r2SCAN+SOC run on Sr2CrO5 (C2/m), holes (remark: The undoped crystal's own electrons and holes change the coefficient by 10 μV/K or more up to 10¹⁹ per cm³ at 900 K, and the second set's often at heavier doping and lower temperature too. Those values hang on the gap, and on giving electrons and holes the same relaxation time. r2SCAN usually makes a gap too narrow. HSE06 gives these bands a gap of 2.13 eV) finished: thermopower at 900 K for a doping level of 1e+18 cm⁻³ = 552 μV K⁻¹, thermopower at 900 K for a doping level of 1e+19 cm⁻³ = 555 μV K⁻¹, thermopower at 900 K for a doping level of 1e+20 cm⁻³ = 371 μV K⁻¹, thermopower at 900 K for a doping level of 1e+21 cm⁻³ = 166 μV K⁻¹
r2SCAN+rVV10 with HSE06 band edges run on tetragonal ordered Mg0.5Zn0.5Se (I-42d), Se vacancy, at the allowed chemical potentials that minimize its formation energy finished: charge-state +2 formation energy (E_F at the VB maximum) = -0.63 eV, charge-state +1 formation energy (E_F at the VB maximum) = 1.10 eV, charge-state 0 formation energy (E_F at the VB maximum) = 2.49 eV, charge-state -1 formation energy (E_F at the VB maximum) = 5.36 eV, charge-state -2 formation energy (E_F at the VB maximum) = 8.68 eV
r2SCAN+U run on rhombohedral Sr3CoInO6 (R-3c), for T = 300 K finished: median mean free path of heat carriers = 42 nm, median v_g of heat-carrying phonons = 3.2 km/s, thermal-conductivity-weighted median phonon lifetime = 11 ps
r2SCAN meta-GGA run on tetragonal Na5LaW4O16 (I4_1/a) finished: electric field gradient V_zz at La = -3.04 ×10²¹ V/m², quadrupole asymmetry parameter for lanthanum = 0.00, size of the La NMR quadrupolar coupling C_Q = 15.1 MHz, highest pure quadrupole resonance frequency of lanthanum = 3.24 MHz, electric field gradient V_zz at W = -13.5 ×10²¹ V/m², quadrupole asymmetry parameter for tungsten = 0.38
r2SCAN+rVV10 run on P4/nmm SnO(001) on P2/c YTaO4(001) finished: ideal work of separation (W_sep) = 0.71 J/m^2, d_min (film–substrate) = 2.94 Å, interface dipole potential step ΔV = -0.51 eV
r2SCAN meta-GGA run on Ag7Au3Sn (P3m1), 119Sn Mössbauer spectrum finished: Sn IS vs. CaSnO3 or SnO2 = 1.90 mm/s, Mössbauer quadrupole splitting of tin = -0.32 mm/s, electric field gradient V_zz at Sn = 3.89 ×10²¹ V/m², quadrupole asymmetry parameter for tin = 0.00
r2SCAN meta-GGA run on rhombohedral CaIn2ZrO6 (R3) finished: ordinary refractive index = 2.055, refractive index n_c (E ∥ c) = 1.997
r2SCAN meta-GGA run on Ca2Pt3ZnSi4 (P-4m2) finished: electron-phonon coupling strength = 0.56, Σλ_ν/λ for the three lowest phonon branches (ν = 1–3) = 33 %, superconducting transition temperature = 1.4 K, anisotropic T_c = 1.5 K, superconducting transition temperature from the McMillan formula = 1.8 K, superconducting transition temperature from the Allen–Dynes formula = 1.8 K
HSE06 hybrid DFT run on AlN (P42/mnm), (110) surface, ending in half a plane of Al2N2 over AlN, from the bulk band edges finished: surface IP = 6.65 eV [measured: AlN (P63mc): surface ionisation energy 9.5 eV (air-exposed epitaxial film, unchanged after sputter and anneal, synchrotron ARUPS)]
r2SCAN meta-GGA run on Sr3FeVReO9 (P63mc) finished: middle principal plasma frequency normalised by the highest = 1, total solar absorptance of a smooth, flat surface = 76 %, plasmonic quality factor −ε_1/ε_2 at 555 nm = 0.00, reflectance R at λ = 555 nm = 15 %, ΔR between polarizations at 555 nm = 8 points
PET-MAD-S 1.6 (machine-learned potential) run on tetragonal HfRh4Zn2Ga (P4/mmm) finished: frequency of the lowest Γ-point optical mode (negative values denote imaginary frequencies) = 106.5 cm-1
rev-vdW-DF2 run on tetragonal PF5 (P4/n) finished: calculated band-gap energy = 6.09 eV
r2SCAN meta-GGA run on monoclinic Pd8B2As (C2/m) finished: unscreened Drude plasma frequency ħω_p = 4.45 eV, lowest principal unscreened plasma frequency = 3.77 eV, plasmonic quality factor −ε_1/ε_2 at 633 nm = 0.04, solar absorptance at zero transmittance = 41 %, visible light transmittance of a 10 nm film = 29 %, spectral width of the indefinite-permittivity range = 0.00 eV
PET-OMAD-S (machine-learned potential) run on GaAlB2N4 (R3m), -0.5% biaxial strain in the (0001) plane finished: E_strained − E_unstrained = 0.729 meV/atom, ⟨σ_∥⟩ (tension positive) = -2.837 GPa
r2SCAN+rVV10 run on CaY4Sb5 (Immm) finished: DOS(E_F) = 0.26 per eV per atom
HSE06 hybrid DFT run on anatase TiO2, interstitial Al (remark: further charges may be stable) finished: charge-state transition level (+3/+2) referenced to the VBM = 3.64 eV, charge-state transition level (+3/+2) under the CBM = 0.04 eV, charge-state transition level (+2/+1) referenced to the VBM = 3.66 eV, charge-state transition level (+2/+1) under the CBM = 0.02 eV, charge-state transition level (+1/0) referenced to the VBM = 3.68 eV, charge-state transition level (+1/0) under the CBM = 0.00 eV